Within r2SCAN shifted to the HSE06 gap, CASN [P2_1] is found to have a refractive index at long wavelengths of 2.03, an electronic permittivity of 4.13, a refractive index at 589 nm of 2.07, a birefringence at long wavelengths of 0.032, a birefringence at 589 nm of 0.036 and a Abbe number of 37.
Within r2SCAN+rVV10 shifted to the HSE06 gap, Cs5AtCl4 [I4/m] is found to have a refractive index at long wavelengths of 1.63, an electronic permittivity of 2.66, a refractive index at 589 nm of 1.66, a birefringence at long wavelengths of 0.002, a birefringence at 589 nm of 0.002 and a Abbe number of 35.
Within r2SCAN+U+rVV10 shifted to the HSE06 gap, KMnFe2Br8 [P1] is found to have a refractive index at long wavelengths of 1.94, an electronic permittivity of 3.78, a refractive index at 589 nm of 2.12, a birefringence at long wavelengths of 0.034, a birefringence at 589 nm of 0.134 and an onset of direct absorption at 1 per μm of 1.72 eV.
C18H24CuN2O16S2 [P-1] was studied in r2SCAN+rVV10 shifted to the HSE06 gap, where its refractive index at long wavelengths equals 1.64, its electronic permittivity equals 2.70, its refractive index at 589 nm equals 1.66, its birefringence at long wavelengths equals 0.193, its birefringence at 589 nm equals 0.206 and its Abbe number equals 46.
C11H10N4O3 [P-1] was studied in r2SCAN+rVV10 shifted to the HSE06 gap, where its refractive index at long wavelengths equals 1.76, its electronic permittivity equals 3.09, its refractive index at 589 nm equals 1.80, its birefringence at long wavelengths equals 0.432, its birefringence at 589 nm equals 0.471 and its Abbe number equals 25.
gallium tin bromide (Ga2SnBr6) [R3] was studied in r2SCAN+rVV10 shifted to the HSE06 gap, where its refractive index at long wavelengths equals 2.10, its electronic permittivity equals 4.40, its refractive index at 589 nm equals 2.20, its birefringence at long wavelengths equals 0.031, its birefringence at 589 nm equals 0.056 and its Abbe number equals 13.
Rb2Cr2O7 [P21/c] was studied in r2SCAN shifted to the HSE06 gap, where its refractive index at long wavelengths equals 1.85, its electronic permittivity equals 3.43, its refractive index at 589 nm equals 1.91, its birefringence at long wavelengths equals 0.095, its birefringence at 589 nm equals 0.106 and its Abbe number equals 19. When Rb2Cr2O7 (phase not stated) is measured, the refractive index is 1.74 (at 589 nm, middle principal value).
BaLaBS4 [P21/m] was studied in r2SCAN shifted to the HSE06 gap, where its refractive index at long wavelengths equals 2.36, its electronic permittivity equals 5.55, its refractive index at 589 nm equals 2.47, its birefringence at long wavelengths equals 0.052, its birefringence at 589 nm equals 0.062 and its Abbe number equals 16.